Simulation summary

HSE (33% exact exchange) defect and phase energies with PBEsol corrections in mass action predicts that InAs–GaAs alloy (47% GaAs) doped with Zn to 10^16.1 cm⁻³, grown at 750 °C, anion share 0.2 and a hydrogen partial pressure of 10^−1 bar, with a post-growth anneal at 400 °C has a log10 of the solubility per cm³ of 19.49 and a supersaturation of -1.01 eV.